Calculated properties

Cu2CoO4 [Fd-3m] was studied in r2SCAN+U, where its bulk elastic modulus equals 184 GPa. Electrons as charge carriers in Ag2ZnSnTe2S2 [Fmm2] was studied in HSE06 + SOC, where its thermopower at room temperature for a doping level of 1e+18 cm⁻³ equals -234 uV/K, its thermopower at room temperature for a doping level of 1e+19 cm⁻³ equals -83 uV/K and its thermopower at room temperature for a doping level of 1e+20 cm⁻³ equals -47 uV/K.